{"compound": "TaAgRb2Te4", "space_group": "Fddd, orthorhombic", "method": "r²SCAN+rVV10", "Te 5s orbital occupancy per atom": 1.8, "normalized first moment of the occupied Te 5s projected density of states about the VBM [eV]": -10.44, "Te 5p orbital occupancy per atom": 4.6, "normalized first moment of the occupied Te 5p projected density of states about the VBM [eV]": -1.86}
{"compound": "Ga3PtCa3", "space_group": "C2/m, monoclinic", "method": "DFT-r2SCAN", "Pt 5d orbital occupancy per atom": 9.1, "band center ε_5d − EF of occupied Pt states [eV]": -3.42, "Ga 4s orbital occupancy per atom": 1.4, "band center ε_4s − EF of occupied Ga states [eV]": -6.11, "Ga 4p orbital occupancy per atom": 2.7, "band center ε_4p − EF of occupied Ga states [eV]": -1.97}
{"compound": "AgCsTeF6", "space_group": "P1, triclinic", "method": "DFT-r2SCAN", "Cs 5p orbital occupancy per atom": 6.0, "normalized first moment of the occupied Cs 5p projected density of states about the VBM [eV]": -5.93, "Ag 4d orbital occupancy per atom": 9.9, "normalized first moment of the occupied Ag 4d projected density of states about the VBM [eV]": -1.09, "Te 5s orbital occupancy per atom": 1.6, "normalized first moment of the occupied Te 5s projected density of states about the VBM [eV]": -8.68}
{"compound": "Co7Al12", "space_group": "P-1", "method": "DFT-r2SCAN", "Co 3d orbital occupancy per atom": 8.1, "band center ε_3d − EF of occupied Co states [eV]": -1.83, "Al 3p orbital occupancy per atom": 2.2, "band center ε_3p − EF of occupied Al states [eV]": -4.14}
{"compound": "IrCoCr2", "space_group": "Pmm2, orthorhombic", "method": "DFT-r2SCAN", "Cr 3d orbital occupancy per atom": 5.0, "band center ε_3d − EF of occupied Cr states [eV]": -2.07, "Co 3d orbital occupancy per atom": 7.8, "band center ε_3d − EF of occupied Co states [eV]": -2.10, "Ir 5d orbital occupancy per atom": 8.0, "band center ε_5d − EF of occupied Ir states [eV]": -3.42}
{"compound": "C28H40B2N8Ni", "space_group": "P-1, triclinic", "method": "r²SCAN+rVV10", "B 2p orbital occupancy per atom": 1.7, "normalized first moment of the occupied B 2p projected density of states about the VBM [eV]": -4.64, "C 2p orbital occupancy per atom": 3.0, "normalized first moment of the occupied C 2p projected density of states about the VBM [eV]": -4.76}
{"compound": "ZrCl", "space_group": "R-3m, rhombohedral", "method": "r²SCAN+rVV10", "Zr 4d orbital occupancy per atom": 2.8, "band center ε_4d − EF of occupied Zr states [eV]": -2.39, "Cl 3p orbital occupancy per atom": 5.3, "band center ε_3p − EF of occupied Cl states [eV]": -6.30}
{"compound": "In8Au2Ir3", "space_group": "Cmmm, orthorhombic", "method": "DFT-r2SCAN", "In 5p orbital occupancy per atom": 2.0, "band center ε_5p − EF of occupied In states [eV]": -3.84}
{"compound": "YbSiO3", "space_group": "Pm-3m, cubic", "method": "DFT-r2SCAN", "Yb 5d orbital occupancy per atom": 0.8, "band center ε_5d − EF of occupied Yb states [eV]": -8.01, "Yb 4f orbital occupancy per atom": 13.7, "band center ε_4f − EF of occupied Yb states [eV]": -0.14, "Si 3p orbital occupancy per atom": 0.6, "band center ε_3p − EF of occupied Si states [eV]": -10.71}
{"compound": "Ga3CuNi12", "space_group": "P4/mmm, tetragonal", "method": "DFT-r2SCAN", "Ga 4p orbital occupancy per atom": 2.5, "band center ε_4p − EF of occupied Ga states [eV]": -4.38}
{"compound": "Cs2CrCl5·4H2O", "space_group": "C2/c, monoclinic", "method": "r²SCAN+U", "Cs 5p orbital occupancy per atom": 6.0, "normalized first moment of the occupied Cs 5p projected density of states about the VBM [eV]": -5.97, "Cr 3d orbital occupancy per atom": 4.1, "normalized first moment of the occupied Cr 3d projected density of states about the VBM [eV]": -1.87, "O 2p orbital occupancy per atom": 5.0, "normalized first moment of the occupied O 2p projected density of states about the VBM [eV]": -4.81}
{"compound": "PdFeSbO6", "space_group": "P-31c, trigonal", "method": "r²SCAN+U", "Fe 3d orbital occupancy per atom": 5.6, "normalized first moment of the occupied Fe 3d projected density of states about the VBM [eV]": -6.30, "Pd 4d orbital occupancy per atom": 7.8, "normalized first moment of the occupied Pd 4d projected density of states about the VBM [eV]": -3.94, "Sb 5s orbital occupancy per atom": 0.7, "normalized first moment of the occupied Sb 5s projected density of states about the VBM [eV]": -8.17}
{"compound": "Rb3Sr2PuO6", "space_group": "C2/m", "method": "r²SCAN+U", "Rb 4p orbital occupancy per atom": 5.9, "normalized first moment of the occupied Rb 4p projected density of states about the VBM [eV]": -10.68, "Pu 6d orbital occupancy per atom": 1.6, "normalized first moment of the occupied Pu 6d projected density of states about the VBM [eV]": -2.59, "Pu 5f orbital occupancy per atom": 4.6, "normalized first moment of the occupied Pu 5f projected density of states about the VBM [eV]": -1.50}
{"compound": "Fe3NiN", "space_group": "Pm-3m", "method": "DFT-r2SCAN", "Fe 3d orbital occupancy per atom": 6.6, "band center ε_3d − EF of occupied Fe states [eV]": -3.13, "Ni 3d orbital occupancy per atom": 8.8, "band center ε_3d − EF of occupied Ni states [eV]": -2.08, "N 2p orbital occupancy per atom": 4.4, "band center ε_2p − EF of occupied N states [eV]": -7.01}
{"compound": "GaLiSi2O6", "space_group": "C2/c, monoclinic", "method": "DFT-r2SCAN", "Ga 4s orbital occupancy per atom": 0.5, "normalized first moment of the occupied Ga 4s projected density of states about the VBM [eV]": -6.12, "Ga 4p orbital occupancy per atom": 0.8, "normalized first moment of the occupied Ga 4p projected density of states about the VBM [eV]": -3.97, "Si 3p orbital occupancy per atom": 0.9, "normalized first moment of the occupied Si 3p projected density of states about the VBM [eV]": -4.36}
{"compound": "PdRh6Mo", "space_group": "P4/mmm, tetragonal", "method": "DFT-r2SCAN", "Mo 4d orbital occupancy per atom": 5.0, "band center ε_4d − EF of occupied Mo states [eV]": -3.41, "Rh 4d orbital occupancy per atom": 8.2, "band center ε_4d − EF of occupied Rh states [eV]": -3.00, "Pd 4d orbital occupancy per atom": 9.2, "band center ε_4d − EF of occupied Pd states [eV]": -3.19}